Simulation summary

1. Sc3Au2Ga4 (space group C2/m): PBEsol+D3(BJ)-ATM heat of formation -0.8 eV per atom
2. Ca4IrGa (space group C2/c): DFT-r2SCAN heat of formation -0.4 eV per atom
3. La$_{12}$Mg$_{3}$Y (space group P4/mmm): DFT-r2SCAN heat of formation 0.0 eV per atom
4. Ir$_{3}$Rh$_{2}$Sr (space group P6/mmm): DFT-r2SCAN heat of formation -0.1 eV per atom
5. BBa$_{2}$ClN$_{2}$ (space group R-3m): DFT (LDA) heat of formation -1.8 eV per atom
6. NdO$_{6}$Pa$_{2}$ (space group Immm): DFT-HSE06 heat of formation -3.8 eV per atom
7. YAP (AlO$_{3}$Y): r2SCANh heat of formation -3.7 eV per atom [observed: formation enthalpy = -1813.4 kJ/mol (perovskite, 298 K)]
8. AlLaNiPd (space group P6$_{3}$mc): DFT-r2SCAN heat of formation -0.7 eV per atom
9. AsBaO$_{6}$Sb (space group P312): DFT-PBEsol heat of formation -1.9 eV per atom
10. CsI$_{6}$Rb$_{2}$Y (space group R3): r2SCAN+D3(BJ) (remark: doubtful: it includes the strain energy of another functional's geometry) heat of formation -1.9 eV per atom
11. ordered GeI$_{0.5}$Br$_{1.5}$ (space group C2/m): r2SCAN+rVV10 heat of formation -0.5 eV per atom
12. Cu2SiSe3 (space group Imm2): DFT-r2SCAN heat of formation -0.3 eV per atom
13. Ga$_{3}$La (space group Pmmn): DFT-r2SCAN heat of formation -0.6 eV per atom
14. MoO$_{5}$W (space group P2$_{1}$): r2SCAN+rVV10 heat of formation -2.2 eV per atom
15. V4Rh3Pt (space group Pmma): DFT-r2SCAN heat of formation -0.5 eV per atom
16. AlCdInSe$_{4}$ (space group I-4): PET-OMat-S (machine-learned potential) heat of formation -0.7 eV per atom